YZrF$_7$ (P2$_1$, No. 4) by r2SCAN -> ion-clamped dielectric constant (r²SCAN) 2.22
(H$_3$O)$_2$KV$_3$(HF)$_6$F$_{18}$ (R$\bar{3}$, No. 148) by r2SCAN -> ion-clamped dielectric constant (r²SCAN) 1.86